Computed values

At the r2SCAN+rVV10 level, Pmc21 ScAlN2(010) on Fm-3m Ir(100) (remark: this method missed its lab check) shows a film-normal component of the film material's bulk static dielectric tensor of 9.84 and a bulk-crystal electronic permittivity of the film material in the film's out-of-plane direction of 5.24. At the r2SCAN+rVV10 level, rhombohedral AlF3(01-12)/cubic TaC(100) (remark: this method missed its lab check) shows a film-normal component of the film material's bulk static dielectric tensor of 4.84 and a bulk-crystal electronic permittivity of the film material in the film's out-of-plane direction of 1.98.